Compound & Space group & Functional & Average DOS within approximately ±0.2 eV of the Fermi level [states/eV per atom] \\
\hline
V6N & P-31m & GGA-PBEsol & 1.351 \\